{"compound": "Ba₂Ag₁₅Sn₂", "space_group": "R3̄m", "method": "r2SCAN", "ρλ figure of merit along the worst transport axis [×10⁻¹⁶ Ω m²]": 23.5}
{"compound": "K₂TlGaF₆", "space_group": "R3̄", "method": "HSE06", "calculated direct band gap [eV]": 6.18, "calculated energy gap including spin-orbit interaction [eV]": 5.68, "calculated smallest direct gap including spin–orbit coupling (SOC) [eV]": 5.96}
{"compound": "MgFe₂O₄", "space_group": "Cmcm", "method": "r2SCAN+U", "Mg root mean square displacement (1D RMSD) at 298 K [Å]": 0.104, "Fe root mean square displacement (1D RMSD) at 298 K [Å]": 0.066, "O root mean square displacement (1D RMSD) at 298 K [Å]": 0.073}
{"compound": "KZnCrCl6", "space_group": "P-31c", "method": "HSE06", "calculated band gap [eV]": 4.20}
{"compound": "LaCuOTe", "space_group": "P4/nmm", "system": "electrons", "method": "HSE06 + SOC", "thermoelectric power at 900 K and a carrier density of 1e+18 cm⁻³ [μV K⁻¹]": -700, "thermoelectric power at 900 K and a carrier density of 1e+19 cm⁻³ [μV K⁻¹]": -503, "thermoelectric power at 900 K and a carrier density of 1e+20 cm⁻³ [μV K⁻¹]": -318, "thermoelectric power at 900 K and a carrier density of 1e+21 cm⁻³ [μV K⁻¹]": -158}
{"compound": "Ba2PuO2(AsO4)2", "space_group": "C2/m", "method": "HSE06", "calculated band gap [eV]": 3.45}
{"compound": "Mg₂Pd₃Au", "space_group": "P4/mmm", "method": "r2SCAN", "signed spin polarisation of the current (majority +, minority −) [%]": 0.00, "minimum plasma energy ħω_p over all directions [eV]": 4.54, "maximum plasma frequency over all directions [eV]": 5.71, "bulk resistivity times mean free path, ρ_0λ [10⁻¹⁶ Ω m²]": 14.4, "resistivity × electron MFP, best axis [10⁻¹⁶ Ω m²]": 12.4, "ρλ along the worst axis [10⁻¹⁶ Ω m²]": 21.0}
{"compound": "(100) cubic perovskite BaBiO₃ surface", "system": "terminated by half a layer of BiO₂ over BaO", "method": "r2SCAN", "specific surface energy [J/m^2]": 0.66}
{"compound": "Sr2Ni2Ge", "space_group": "C2/c", "method": "r2SCAN", "Ni quadrupolar coupling constant C_Q (absolute value) [MHz]": 13.3, "max. NQR freq. (Ni) [MHz]": 6.76, "V_zz at the Ge nucleus [×10²¹ V/m²]": -5.05, "quadrupole asymmetry parameter for germanium": 0.32, "Ge quadrupolar coupling constant C_Q (absolute value) [MHz]": 24.0, "max. NQR freq. (Ge) [MHz]": 3.96}
{"compound": "Ge₂SbS₃", "space_group": "P2₁/m", "method": "r2SCAN+rVV10", "NN Ge–S separation [Å]": 2.31, "NN Sb–S separation [Å]": 2.49}
{"compound": "Sr₂BiInS₅", "space_group": "Cmc2₁", "method": "r2SCAN+rVV10 shifted to the HSE06 gap", "calculated blueshift of the absorption onset from the bandgap [eV]": 0.60, "direct optical absorption onset E_onset at 10 μm⁻¹ [eV]": 3.42, "α_dir(589 nm) [per μm]": 0.00, "maximum theoretical PV efficiency for a 0.5-micrometer-thick absorber (direct absorption only) [%]": 5.1}
{"compound": "AuSbSe", "space_group": "C2/m", "system": "P = 6 GPa", "method": "MACE-MPA-0 (machine-learned potential)", "volume [Å³/atom]": 23.7}